Calculated properties

Within r2SCAN meta-GGA, MoFe₂Rh₅ (I4/mmm, no. 139) is found to have a ρλ along the worst axis of 44.1 ×10⁻¹⁶ Ω m².
Within r²SCAN+rVV10, Ba₂Ni₂Rh (R3̄m, no. 166) is found to have a ρλ along the worst axis of 62.4 ×10⁻¹⁶ Ω m² and a spin polarization P of the electric current of -9 %.
Within r2SCAN meta-GGA, Y₂RuZn (P4/mmm, no. 123) is found to have a ρλ along the worst axis of 11.6 ×10⁻¹⁶ Ω m².
SrPt₃Si (C2/m, no. 12) was studied in r2SCAN meta-GGA, where its ρλ along the worst axis equals 24.7 ×10⁻¹⁶ Ω m².
Ca₂PtGaO₆ (P2₁/c, no. 14) was studied in r2SCAN meta-GGA, where its ρλ along the worst axis equals 34.3 ×10⁻¹⁶ Ω m².
PrCo₂Al₈ (Pbam, no. 55) was studied in r2SCAN meta-GGA, where its ρλ along the worst axis equals 53.5 ×10⁻¹⁶ Ω m².
Within r2SCAN meta-GGA, CrRh₂Al₈ (Immm, no. 71) is found to have a ρλ along the worst axis of 154 ×10⁻¹⁶ Ω m².
Ca₃Au₂Si₄ (C2/m, no. 12) was studied in r2SCAN meta-GGA, where its ρλ along the worst axis equals 58.8 ×10⁻¹⁶ Ω m².
Within r2SCAN meta-GGA, Ti₂MnIr (P4/mmm, no. 123) is found to have a ρλ along the worst axis of 42.0 ×10⁻¹⁶ Ω m².
Within r2SCAN meta-GGA, SmPdCd (P6̄2m, no. 189) is found to have a ρλ along the worst axis of 25.1 ×10⁻¹⁶ Ω m².
Within r2SCAN meta-GGA, Zn₃Al (P4/mmm, no. 123) is found to have a ρλ along the worst axis of 6.38 ×10⁻¹⁶ Ω m².
K8BaTe6 (I-42m) was studied in r²SCAN+rVV10, where its ρλ along the worst axis equals 263 ×10⁻¹⁶ Ω m².